Calculated properties

Ag<sub>4</sub>MnIr<sub>3</sub>(SO<sub>4</sub>)<sub>8</sub> (No. 2) by r²SCANh => energy of formation -1.20 eV per atom
AlScPt<sub>2</sub>Ga<sub>2</sub> (No. 164) by RPA@r²SCAN => energy of formation -0.84 eV per atom
Fe6Co4MnNi (C2/m) by r²SCAN => energy of formation -0.13 eV per atom
Pr12AlGe8Si3 (Amm2) by r²SCAN => energy of formation -0.87 eV per atom
TaAl3 (Fm-3m) by MS-PBEl (remark: doubtful: it includes the strain energy of another functional's geometry) => energy of formation 0.22 eV per atom [lab value: TaAl3 (I4/mmm): formation enthalpy = -26.1 kcal/mol, or -0.283 eV/atom (298 K)]
CaGa<sub>8</sub> (No. 139) by r²SCAN => energy of formation -0.06 eV per atom
Bi2SnS4 (Pnma) by r²SCAN+rVV10 => energy of formation -0.45 eV per atom
Li<sub>2</sub>PmCoH<sub>8</sub> (No. 164) by r²SCAN => energy of formation -0.47 eV per atom
InGa<sub>5</sub>Sb<sub>6</sub> (No. 156) by LDA (remark: doubtful: it includes the strain energy of another functional's geometry) => energy of formation -0.11 eV per atom
HoPdAl (P-62m) by r²SCAN => energy of formation -0.92 eV per atom
CaV0.5Rh1.5O4 (Pnma), random alloy by r²SCAN+U => energy of formation -2.01 eV per atom
SrEuCu<sub>2</sub>Sn<sub>4</sub> (No. 38) by r²SCAN => energy of formation -0.48 eV per atom